Simulation summary

Within DFT-r2SCAN, the (100) surface of AlCrTaO6 (aluminum chromium tantalum oxide) (space group P4_2nm, tetragonal) (outermost layer 3 O, subsurface AlCrTa) is found to have a calculated surface electronic gap of 0.00 eV. Within DFT-r2SCAN, the (001) surface of MgHgS2 (space group P-4m2) (ending in half a plane of Hg over S) is found to have a calculated surface electronic gap of 1.52 eV.